Simulation summary

r2SCAN+rVV10 predicts that Cs$_{2}$NpBr$_{6}$ (cesium neptunium bromide) in Fm-3m has a G-modulus of 7.6 GPa, a Young's modulus of 19.5 GPa, a Poisson's coefficient ν of 0.28, a calculated density of 4.94 g/cm3, a bulk modulus under hydrostatic loading of 15.0 GPa and a universal anisotropy index A^U of 0.44.
r2SCAN gives the inner-shell 3d electrons of In atoms in hexagonal InGaO$_{3}$ (reference: indium, in space group 139) an E$_{B}$ measured from E$_{VBM}$ of 442.46 eV, a shift in binding energy of -1.44 eV, an initial-state CLS of -3.21 eV and a relaxation contribution to the binding energy shift of 1.77 eV.
r2SCAN+rVV10 predicts that YAuTe$_{2}$ (yttrium gold telluride) in Amm2 has an unscreened plasma energy of the conduction electrons of 4.89 eV, a lowest bare plasma energy over all polarisations of 0.32 eV, a lowest plasmon energy ħω_pl of 15.48 eV, an onset of interband transitions of 0.48 eV, a solar absorptance at zero transmittance of 51 % and a daylight transmittance of a 10 nm film of 40 %.
r2SCAN gives BaIrO3 in C2/c an Ir–O nearest-neighbor distance of 2.00 Å and a Ba–O nearest-neighbor distance of 2.63 Å.
r2SCAN gives BiZrSi$_{2}$O$_{8}$ in I-4m2 an unscreened plasma energy of the conduction electrons of 2.37 eV, a lowest bare plasma energy over all polarisations of 0.29 eV, a lowest plasmon energy ħω_pl of 1.28 eV, an onset of interband transitions of 1.75 eV, a width of the transparent window on the high-energy side of the plasmon of 0.47 eV and a solar absorptance at zero transmittance of 76 %.
r2SCAN+rVV10 predicts that a (10-1) slab of YSb$_{3}$Se$_{6}$ in P2$_{1}$/m has an E$_{surf}$ of 0.3 J m⁻².
r2SCAN+SOC predicts that CoRhZnSn intermetallic in F-43m has a magnetocrystalline anisotropy constant of -0.44 MJ/m³ and a magnetocrystalline anisotropy energy of -0.16 meV per magnetic atom.
r2SCAN+U predicts that TlCu$_{2}$O$_{2}$ (thallium copper oxide) in Imma has a net magnetic moment μ of 0.0 Bohr magnetons per atom.
r2SCAN predicts that Y$_{3}$Ag$_{2}$Zn$_{2}$ intermetallic in C2/m has a DOS at the Fermi level of 0.56 per eV per atom.
r2SCAN gives Mg2CdZn2S5 in Cm a volume per atom of 22 Å³ per atom.
r2SCAN gives Ca$_{16}$Mg$_{12}$Ga intermetallic in Cm a principal component of the electric field gradient at the gallium site of 2.90 ×10²¹ V/m², an EFG asymmetry parameter η at the Ga site of 0.35, a Ga NQCC (absolute value) of 12.0 MHz and a frequency of the uppermost Ga NQR line of 6.12 MHz.
BEEF-vdW gives a (001) slab of Ti$_{2}$Co intermetallic in I4/mmm (9.5 Å film) a density of states within about 0.2 eV of the Fermi energy of 1.311 states/eV per atom, a degree of spin polarisation around E$_{F}$ of 8.42 % and a largest single-site spin moment (m$_{max}$) of 0.414 μB.
r2SCAN+SOC gives electrons in In2(CN2)3 in R-3c a Seebeck coefficient S at T = 900 K and doping concentration 1e+18 cm⁻³ of -631 μV/K, a Seebeck coefficient S at T = 900 K and doping concentration 1e+19 cm⁻³ of -434 μV/K, a Seebeck coefficient S at T = 900 K and doping concentration 1e+20 cm⁻³ of -241 μV/K and a Seebeck coefficient S at T = 900 K and doping concentration 1e+21 cm⁻³ of -85 μV/K.
r2SCAN+rVV10 gives Ba$_{3}$TaAs$_{3}$O in Pnma a c-axis hole mass m$_{h}$,c of 0.53 m_0, a hole effective mass along [100] of 0.91 m_0 and a hole effective mass along b of 3.1 m_0.
r2SCAN predicts that Ho$_{11}$In$_{6}$Si$_{4}$ (holmium indium silicide) in I4/mmm has a DOS at the Fermi level of 0.45 per eV per atom.
r2SCAN+rVV10 predicts that BaPtBiAs in Cmcm has a Drude plasma energy ħΩ_p of 3.39 eV, a Fermi-surface rms average of v$_{F}$ of 6.03 ×10⁵ m/s, a figure of merit ρ$_{0λ}$ of 28.2 ×10⁻¹⁶ Ω m², a min. plasma freq. of 1.82 eV, a maximum plasma frequency of 4.09 eV and a best-axis ρλ of 20.7 ×10⁻¹⁶ Ω m².
r2SCAN+SOC gives Li$_{2}$Tl$_{3}$Br$_{5}$ (lithium thallium bromide) in Immm a magnitude of the valence-band spin splitting of 0.00 meV, a linear spin-splitting coefficient for holes of 0.00 eV Å, a CB spin splitting of 0.00 meV and a spin-splitting parameter α of the conduction band of 0.00 eV Å.
r2SCAN+rVV10 with HSE06 band edges gives a tin atom occupying an indium lattice site (SnIn) in Ag$_{2}$InAlTe$_{4}$ (silver indium aluminum telluride) in I-4 a (+/0) CTL above the VBM of 0.90 eV, a (+/0) CTL below the CBM of 0.63 eV, a (0/−) CTL above the VBM of 1.27 eV and a (0/−) CTL below the CBM of 0.25 eV.
r2SCAN+rVV10 predicts that a (100) slab of PtGeSeS$_{2}$ in C2/m (terminated by S over PtS) has a theoretical band gap energy at the crystal face of 1.14 eV.
r2SCAN+rVV10 gives a-HfO$_{2}$–Sc$_{2}$O$_{3}$–Al$_{2}$O$_{3}$–La$_{2}$O$_{3}$ (64.9 mol% HfO$_{2}$, 15.5 mol% Sc$_{2}$O$_{3}$, 12.8 mol% Al$_{2}$O$_{3}$, 6.8 mol% La$_{2}$O$_{3}$) (remark: a learned potential made the glass) a k$_{min}$(300 K) in the Cahill-Pohl model of 0.95 W/m·K, a κ$_{min}$ (Cahill-Pohl, high-T limit) of 1.1 W/m·K, a P-wave velocity V$_{P}$ of 5.09 km/s and a shear-wave velocity V$_{S}$ of 2.63 km/s.
r2SCAN+rVV10 shifted to the HSE06 gap gives TlCdBr$_{3}$ (thallium cadmium bromide) in Pnma a refractive index along the a axis at 589 nm of 2.23, a n$_{b}$(589 nm) of 2.23 and a real part of the refractive index for E ∥ c at 589 nm of 2.24.
r2SCAN predicts that Ca$_{2}$GaSi$_{3}$ (calcium gallium silicide) in Imm2 has a minimum over directions of the r2SCAN phonon-limited resistivity ρ at 300 K of 23.30 μΩ cm, a ratio of the largest to the smallest principal resistivity calculated with r2SCAN of 2.02, a phonon-limited resistivity at 77 K from the Ziman formula (r2SCAN) of 5.37 μΩ cm, a r2SCAN relative temperature coefficient of the electron-phonon resistivity, d(ln ρ)/dT, at 300 K of 0.368 % per K, a r2SCAN Drude scattering time τ at 300 K of 8.0 fs and a ħω_p (r²SCAN) of 4.30 eV.
PBEsol predicts that Ba$_{4}$As$_{2}$HBr in R-3m has a C33 of 14.92 GPa, a C44 of 20.76 GPa, a ν$_{VRH}$ of 0.233, a longitudinal wave speed c$_{L}$ in a polycrystal of 2.754 km/s, a shear sound speed (polycrystalline) of 1.625 km/s and a θ$_{D}$ from elastic constants of 166.7 K.
HSE06 predicts that Nb$_{2}$W$_{2}$CN$_{3}$ in Pmm2 (on the lattice of V2W2CN3) has a density of states within about 0.2 eV of the Fermi energy of 0.201 states/eV per atom.
r2SCAN predicts that GaIn$_{4}$As$_{2}$Sb$_{3}$ in I-4m2 has a volume per atom of 31 Å³ per atom.
r2SCAN gives Ba$_{2}$InO$_{3}$Cl in P4/nmm a slope of E$_{g}$ versus pressure of 59.2 meV/GPa, a theoretical band-gap deformation potential dE_g/d ln V of -4.12 eV, a theoretical logarithmic volume derivative of the minimum direct bandgap of -5.44 eV and a bulk modulus under hydrostatic loading of 69.7 GPa.
optB88-vdW predicts that ceria (CeO$_{2}$) (-2.4% biaxial strain in the (001) plane, other dimensions held) has a total energy per atom referenced to zero strain of 18.99 meV atom⁻¹ and an average of the two in-plane principal stresses (tension taken as positive) of -9.680 GPa.
r2SCAN gives the Mössbauer hyperfine parameters of 119Sn in Sr$_{2}$Ir$_{4}$SnGe$_{3}$ (strontium iridium tin germanide) in P-4m2 a δ$_{IS}$ (Sn, rel. to CaSnO$_{3}$ or SnO$_{2}$) of 1.62 mm/s, a quadrupolar splitting for Sn of 0.95 mm/s, a principal component of the electric field gradient at the tin site of -11.4 ×10²¹ V/m² and an EFG asymmetry parameter η at the Sn site of 0.00.
vdW-DF-cx gives SrAg$_{2}$F$_{8}$ (strontium silver fluoride) in I422 (remark: without LO-TO splitting) an ω$_{max}$(Γ) of 549 1/cm.
HSE12 predicts that La$_{2}$RhNiB$_{2}$N$_{2}$ in P-4m2 has a C33 of 312.0 GPa, a C44 of 75.68 GPa, a ν$_{VRH}$ of 0.288, a longitudinal wave speed c$_{L}$ in a polycrystal of 6.115 km/s, a shear sound speed (polycrystalline) of 3.335 km/s and a θ$_{D}$ from elastic constants of 467.5 K.
r2SCAN with HSE06 band edges predicts that a titanium atom occupying a niobium lattice site (TiNb) in tetragonal scheelite LuNbO$_{4}$ has a (+/−) CTL above the VBM of 1.04 eV and a (+/−) CTL below the CBM of 4.31 eV.
r2SCAN predicts that TiN(001) film on In$_{0.5}$Ga$_{0.5}$As(001) substrate, O on the As site at the interface (0.72×10¹⁴ per cm²) (remark: an idealized interface; this method failed its lab check on Si and Ge) has a segregation energy E$_{seg}$ from the In$_{0.5}$Ga$_{0.5}$As interior of -1.68 eV.